Calculated properties

compound, symmetry, functional, calculated band gap [eV]
NaB3O5, #33, HSE, 7.97